First-principles data

CrMgSi₂O₆ in C2/c by r²SCAN+U -> convex hull distance ΔE_hull 80 meV per atom, calculated density 3.56 g/cm^3
LaCaON in R3m by r2SCAN -> convex hull distance ΔE_hull 71 meV per atom, E_coh 5.72 eV per atom, calculated density 5.24 g/cm^3
RbCsGeSe₂S in C2/m by r²SCAN+rVV10 -> convex hull distance ΔE_hull 0.0 meV per atom, E_coh 3.44 eV per atom, calculated density 3.95 g/cm^3
KLiGa2H8 in R-3 by r2SCAN -> convex hull distance ΔE_hull 11 meV per atom, E_coh 2.43 eV per atom, calculated density 2.08 g/cm^3
Mo₃Fe₂Li₂O₁₂ in Pbcn by r²SCAN+U -> convex hull distance ΔE_hull 24 meV per atom, calculated density 3.50 g/cm^3; vs observed: Mo3Fe2Li2O12 (Pnma): density = 4.19 g/cm³ (single crystal, X-ray density, X-ray diffraction)
Nb₂CuLaO₇Br in P4/mmm by r2SCAN -> convex hull distance ΔE_hull 37 meV per atom, E_coh 6.13 eV per atom, calculated density 5.43 g/cm^3
CsTlGeSe2S in P-1 by r²SCAN+rVV10 -> convex hull distance ΔE_hull 0.0 meV per atom, E_coh 3.41 eV per atom, calculated density 5.17 g/cm^3, formation energy E_f calculated with spin–orbit coupling (SOC) -0.772 eV per atom
CuNbO3Cl in P-1 by r²SCAN+U -> convex hull distance ΔE_hull 58 meV per atom, calculated density 4.58 g/cm^3